First-principles data

| Compound | Symmetry | Method | Cell volume per atom [A^3/atom] |
|---|---|---|---|
| InAlSc2Se6 | Cm, monoclinic | rev-vdW-DF2 | 24.6 |